Calculated properties

- Cu2 Ga2 S3 Te1 (C2, #5), gap: HSE06, wavelength: 589, thickness: 500: r2SCAN+rVV10 with independent particles and HSE06's gap, at long wavelengths static refractive index in the independent-particle approximation 2.76, long-wavelength birefringence in the independent-particle approximation 0.012
- trigonal Bi<sub>2</sub>Ge<sub>2</sub>Te<sub>5</sub>, gap: HSE06, wavelength: 193, thickness: 500: r2SCAN+D4 with independent particles and HSE06's gap, at long wavelengths static refractive index in the independent-particle approximation 5.65, long-wavelength birefringence in the independent-particle approximation 0.259